First-principles data

According to r2SCAN+rVV10 with HSE06 band edges, tetragonal BaTiO3(110)/AuBr(001) has a valence band lineup (BaTiO3 measured from AuBr) of -0.914 eV and a conduction band lineup (BaTiO3 measured from AuBr) of -0.134 eV. At the r2SCAN+rVV10 with HSE06 band edges level, LaFeO3(100)/SrTiO3(110) shows a valence band lineup (LaFeO3 measured from SrTiO3) of 0.646 eV and a conduction band lineup (LaFeO3 measured from SrTiO3) of 0.968 eV. At the r2SCAN+rVV10 with HSE06 band edges level, P41212 MgAs4(100) on P-4m2 Ga2AsP(112) [zincblende (110)] shows a valence band lineup (MgAs4 measured from Ga2AsP) of 0.33 eV and a conduction band lineup (MgAs4 measured from Ga2AsP) of -0.02 eV. At the r2SCAN+rVV10 with HSE06 band edges level, cubic C(100)/HfO2(010) (Pbca), lattice match 2 shows a valence band lineup (C measured from HfO2) of 3.61 eV and a conduction band lineup (C measured from HfO2) of 2.90 eV. When C on HfO2 is measured, the Schottky barrier for electrons is 2.05 eV (graphene contact). When the interface of C with HfO2 is measured, the valence band offset is 2.6 eV (C's edge is the higher, 120 C ALD film on H-terminated diamond). According to r2SCAN+rVV10 with HSE06 band edges, ε-GaSe(0001)/MoSe2(0001) has a valence band lineup (GaSe measured from MoSe2) of -0.0965 eV and a conduction band lineup (GaSe measured from MoSe2) of 0.283 eV. At the r2SCAN+rVV10 with HSE06 band edges level, ferroelectric orthorhombic ZrO2(110)/Bi4Si3O12(110) shows a valence band lineup (ZrO2 measured from Bi4Si3O12) of 0.415 eV and a conduction band lineup (ZrO2 measured from Bi4Si3O12) of 1.08 eV. At the r2SCAN+rVV10 with HSE06 band edges level, Ia-3 Dy2O3(110) on P-4m2 InGaSb2(112) [zincblende (110)] (remark: 4f levels left out) shows a valence band lineup (Dy2O3 measured from InGaSb2) of -2.79 eV and a conduction band lineup (Dy2O3 measured from InGaSb2) of 2.59 eV. According to r2SCAN+rVV10 with HSE06 band edges, Fm-3m BaF2(111) on R3m InGaZnO4(11-20) has a valence band lineup (BaF2 measured from InGaZnO4) of -2.98 eV and a conduction band lineup (BaF2 measured from InGaZnO4) of 2.87 eV. According to r2SCAN+rVV10 with HSE06 band edges, Co3O4(100)/NdSF(001) (remark: 4f levels left out) has a valence band lineup (Co3O4 measured from NdSF) of 0.14 eV and a conduction band lineup (Co3O4 measured from NdSF) of 1.29 eV. According to r2SCAN+rVV10 with HSE06 band edges, Ge(100)/cubic SrZrO3(100) has a valence band lineup (Ge measured from SrZrO3) of 3.91 eV and a conduction band lineup (Ge measured from SrZrO3) of -0.271 eV. At the r2SCAN+rVV10 with HSE06 band edges level, R-3m AgScO2(11-20) on P42/nmc ZrO2(101) shows a valence band lineup (AgScO2 measured from ZrO2) of 1.53 eV and a conduction band lineup (AgScO2 measured from ZrO2) of -0.64 eV. At the r2SCAN+rVV10 with HSE06 band edges level, La2Si2O7(011)/AlAs(110) shows a valence band lineup (La2Si2O7 measured from AlAs) of -2.40 eV and a conduction band lineup (La2Si2O7 measured from AlAs) of 2.57 eV. According to r2SCAN+rVV10 with HSE06 band edges, MgO(100)/Li3NbO4(100) has a valence band lineup (MgO measured from Li3NbO4) of 0.711 eV and a conduction band lineup (MgO measured from Li3NbO4) of 1.92 eV. According to r2SCAN+rVV10 with HSE06 band edges, Fm-3m NaCl(110) on Pna21 ZnGeN2(010) has a valence band lineup (NaCl measured from ZnGeN2) of -2.22 eV and a conduction band lineup (NaCl measured from ZnGeN2) of 1.20 eV. According to r2SCAN+rVV10 with HSE06 band edges, AlF3(11-20)/trigonal SiO2(01-11), lattice match 3 has a valence band lineup (AlF3 measured from SiO2) of -2.73 eV and a conduction band lineup (AlF3 measured from SiO2) of 0.156 eV. At the r2SCAN+rVV10 with HSE06 band edges level, P63mc BeO(10-10) on P6322 BaAl2O4(0001) shows a valence band lineup (BeO measured from BaAl2O4) of 0.00 eV and a conduction band lineup (BeO measured from BaAl2O4) of 3.96 eV. At the r2SCAN+rVV10 with HSE06 band edges level, F-43m SiGe(110) on P21/c NdS2(100) (remark: 4f levels left out) shows a valence band lineup (SiGe measured from NdS2) of 0.93 eV and a conduction band lineup (SiGe measured from NdS2) of 0.92 eV. According to r2SCAN+rVV10 with HSE06 band edges, InGaN2(100) [wurtzite (11-20)]/cubic ZnS(110) has a valence band lineup (InGaN2 measured from ZnS) of 0.09 eV and a conduction band lineup (InGaN2 measured from ZnS) of -1.72 eV. At the r2SCAN+rVV10 with HSE06 band edges level, HfSiO4(100)/Sr2PdO3(101) shows a valence band lineup (HfSiO4 measured from Sr2PdO3) of -3.01 eV and a conduction band lineup (HfSiO4 measured from Sr2PdO3) of 2.25 eV. According to r2SCAN+rVV10 with HSE06 band edges, I-42d AgGaS2(101) on I-42d CuGaSe2(101) has a valence band lineup (AgGaS2 measured from CuGaSe2) of -0.829 eV and a conduction band lineup (AgGaS2 measured from CuGaSe2) of 0.0783 eV. At the r2SCAN+rVV10 with HSE06 band edges level, PbTi3O7(001)/WSe2(0001) shows a valence band lineup (PbTi3O7 measured from WSe2) of -1.93 eV and a conduction band lineup (PbTi3O7 measured from WSe2) of -0.0619 eV. According to r2SCAN+rVV10 with HSE06 band edges, SnSe(100) (Pnma)/trigonal SiO2(10-10) has a valence band lineup (SnSe measured from SiO2) of 4.12 eV and a conduction band lineup (SnSe measured from SiO2) of -2.77 eV. According to DFT-HSE06, AlGaAs2(112) [zincblende (110)]/AlInAs2(100) [zincblende (110)], lattice match 4 (remark: not checked against measurements) has a valence band lineup (AlGaAs2 measured from AlInAs2) of -0.19 eV and a conduction band lineup (AlGaAs2 measured from AlInAs2) of 0.16 eV. At the r2SCAN+rVV10 with HSE06 band edges level, Cmc21 Cs2S3(010) on P41212 SiO2(001) shows a valence band lineup (Cs2S3 measured from SiO2) of 3.59 eV and a conduction band lineup (Cs2S3 measured from SiO2) of -1.55 eV. At the r2SCAN+rVV10 with HSE06 band edges level, CaF2(110)/LaFeO3(100) shows a valence band lineup (CaF2 measured from LaFeO3) of -3.12 eV and a conduction band lineup (CaF2 measured from LaFeO3) of 2.71 eV. According to r2SCAN+rVV10 with HSE06 band edges, Cmcm AgCuS(100) on R-3m TlErS2(0001) (remark: 4f levels left out) has a valence band lineup (AgCuS measured from TlErS2) of -0.13 eV and a conduction band lineup (AgCuS measured from TlErS2) of -0.82 eV. At the r2SCAN+rVV10 with HSE06 band edges level, F-43m SiC(110) on P-4m2 Ga2AsP(112) [zincblende (110)] shows a valence band lineup (SiC measured from Ga2AsP) of -1.41 eV and a conduction band lineup (SiC measured from Ga2AsP) of -0.94 eV. According to r2SCAN+rVV10 with HSE06 band edges, Hf2N2S(01-11)/Te2O5(001) has a valence band lineup (Hf2N2S measured from Te2O5) of 2.99 eV and a conduction band lineup (Hf2N2S measured from Te2O5) of 1.40 eV. According to r2SCAN+rVV10 with HSE06 band edges, Pmc21 AlGaN2(010) [wurtzite (10-10)] on Fddd Ag2SeO4(001) has a valence band lineup (AlGaN2 measured from Ag2SeO4) of -0.27 eV and a conduction band lineup (AlGaN2 measured from Ag2SeO4) of 2.09 eV. At the r2SCAN+rVV10 with HSE06 band edges level, CdTe(110)/CeO2(110) shows a valence band lineup (CdTe measured from CeO2) of 2.51 eV and a conduction band lineup (CdTe measured from CeO2) of 0.32 eV. At the r2SCAN+rVV10 with HSE06 band edges level, Ia-3 In2O3(110) on F-43m BN(110) shows a valence band lineup (In2O3 measured from BN) of -1.34 eV and a conduction band lineup (In2O3 measured from BN) of -4.53 eV. At the r2SCAN+rVV10 with HSE06 band edges level, ZrSe2(0001)/Si(111), lattice match 2 shows a valence band lineup (ZrSe2 measured from Si) of 0.141 eV and a conduction band lineup (ZrSe2 measured from Si) of -0.129 eV.